DFT results

[revTPSS] Mg2SiO4 [Fd-3m]: unit-cell volume (Z = 8) = 531.9 Å³, volume per atom = 9.498 Å³